Simulation summary

r2SCAN+rVV10 with HSE06 band edges predicts that P21/m In6S7(001) on Pnma MoO3(100) has a valence band lineup (film measured from the substrate) of 2.82 eV and a conduction band lineup (film measured from the substrate) of 0.327 eV.